Computed values

With r2SCAN+rVV10, we obtain for Ba$_2$GaSiP (P2$_1$/m, no. 11) a Ba 5p electron count per atom (filled states) of 6.0, a centre of gravity of the occupied Ba 5p states with respect to the top of the valence band of -13.45 eV, a Ga 4s electron count per atom (filled states) of 1.2, a centre of gravity of the occupied Ga 4s states with respect to the top of the valence band of -6.89 eV, a Ga 4p electron count per atom (filled states) of 2.3 and a Si 3p electron count per atom (filled states) of 3.5. With DFT (r2SCAN), we obtain for La$_8$Ir$_3$PtAu$_4$ intermetallic (R$\bar{3}$m, no. 166) a Pt 5d electron count per atom (filled states) of 8.9, an occupied Pt 5d band centre relative to E$_F$ of -3.67 eV, an Au 5d electron count per atom (filled states) of 9.6 and an occupied Au 5d band centre relative to E$_F$ of -4.98 eV. Calculations on NaY(CN$_2$)$_2$ (Pbcn, no. 60) with DFT (r2SCAN) yield an Y 4d electron count per atom (filled states) of 1.3, a centre of gravity of the occupied Y 4d states with respect to the top of the valence band of -3.68 eV, a C 2p electron count per atom (filled states) of 1.9, a centre of gravity of the occupied C 2p states with respect to the top of the valence band of -4.50 eV, a N 2p electron count per atom (filled states) of 4.0 and a centre of gravity of the occupied N 2p states with respect to the top of the valence band of -2.94 eV. Calculations on C$_{10}$H$_9$BrO$_2$ (P$\bar{1}$, no. 2) with r2SCAN+rVV10 yield a C 2p electron count per atom (filled states) of 2.8, a centre of gravity of the occupied C 2p states with respect to the top of the valence band of -5.17 eV, a H 1s electron count per atom (filled states) of 0.6, a centre of gravity of the occupied H 1s states with respect to the top of the valence band of -5.92 eV, an O 2p electron count per atom (filled states) of 4.6 and a centre of gravity of the occupied O 2p states with respect to the top of the valence band of -4.39 eV. With DFT (r2SCAN), we obtain for the iron cobalt boride FeCoB (Pnma, no. 62) a Fe 3d electron count per atom (filled states) of 6.6, an occupied Fe 3d band centre relative to E$_F$ of -3.31 eV, a Co 3d electron count per atom (filled states) of 7.8, an occupied Co 3d band centre relative to E$_F$ of -2.60 eV, a B 2p electron count per atom (filled states) of 2.8 and an occupied B 2p band centre relative to E$_F$ of -4.56 eV. Calculations on the copper zinc germanide Cu$_6$Zn$_3$Ge (P2$_1$/m, no. 11) with DFT (r2SCAN) yield a Ge 4p electron count per atom (filled states) of 3.3 and an occupied Ge 4p band centre relative to E$_F$ of -4.41 eV. With DFT (r2SCAN), we obtain for Y7Sn3C2 (I4/mmm) an Y 4d electron count per atom (filled states) of 1.9, a Sn 5s electron count per atom (filled states) of 1.4, an occupied Sn 5s band centre relative to E$_F$ of -7.59 eV, a Sn 5p electron count per atom (filled states) of 3.3, an occupied Sn 5p band centre relative to E$_F$ of -2.18 eV and a C 2p electron count per atom (filled states) of 3.3. Calculations on Y$_2$ZrAl intermetallic (Imm2, no. 44) with DFT (r2SCAN) yield an Y 4d electron count per atom (filled states) of 2.1, an occupied Y 4d band centre relative to E$_F$ of -1.37 eV, a Zr 4d electron count per atom (filled states) of 3.0, an occupied Zr 4d band centre relative to E$_F$ of -1.19 eV, an Al 3p electron count per atom (filled states) of 2.3 and an occupied Al 3p band centre relative to E$_F$ of -2.02 eV. Calculations on the sodium lithium mercury bromide Na$_3$Li$_3$HgBr$_8$ (R$\bar{3}$m, no. 166) with r2SCAN+rVV10 yield a Hg 5d electron count per atom (filled states) of 10, a centre of gravity of the occupied Hg 5d states with respect to the top of the valence band of -5.48 eV, a Br 4p electron count per atom (filled states) of 5.7 and a centre of gravity of the occupied Br 4p states with respect to the top of the valence band of -1.57 eV. With DFT (r2SCAN), we obtain for the sodium chromium zirconium sulfide Na$_3$CrZr$_2$S$_6$ (C2/m, no. 12) a Cr 3d electron count per atom (filled states) of 4.7, an occupied Cr 3d band centre relative to E$_F$ of -2.64 eV, a Zr 4d electron count per atom (filled states) of 2.7, a S 3p electron count per atom (filled states) of 4.9 and an occupied S 3p band centre relative to E$_F$ of -4.35 eV. With DFT (r2SCAN), we obtain for Nb$_2$RhPd intermetallic (P4/mmm, no. 123) a Nb 4d electron count per atom (filled states) of 4.2, an occupied Nb 4d band centre relative to E$_F$ of -2.32 eV, a Rh 4d electron count per atom (filled states) of 8.2, an occupied Rh 4d band centre relative to E$_F$ of -2.90 eV, a Pd 4d electron count per atom (filled states) of 9.1 and an occupied Pd 4d band centre relative to E$_F$ of -3.88 eV. With r2SCAN+rVV10, we obtain for the barium gold bismuth oxide Ba$_7$AuBi$_2$O$_2$ (I4/mmm, no. 139) a Ba 5p electron count per atom (filled states) of 5.9, an occupied Ba 5p band centre relative to E$_F$ of -14.42 eV, an Au 5d electron count per atom (filled states) of 9.8, an occupied Au 5d band centre relative to E$_F$ of -4.02 eV, a Bi 6s electron count per atom (filled states) of 1.8 and an occupied Bi 6s band centre relative to E$_F$ of -10.47 eV.